First-principles data

SnZn3Au4Ba2 [P-4m2, tetragonal]
functional: DFT (r2SCAN)
calculated Eg: 0.00 eV

Zn4O9As2 [P2_1/c, monoclinic], O vacancy defect, site 4e at 0.49 0.17 0.01
functional: r2SCAN with HSE06 band edges
remark: further charges may be stable
0–0 transition energy for hole capture starting from charge state 0: 2.20 eV
dFC (hole capture, initial charge state 0): 1.26 eV
mean energy of the phonons coupled to hole capture by a centre of charge 0: 34 meV
HR factor S, lower limit (h⁺ capture, charge state 0): 37.0
classical barrier for nonradiative hole capture in charge state 0: 0.18 eV
PL peak position for radiative hole capture by the 0 charge state: 0.94 eV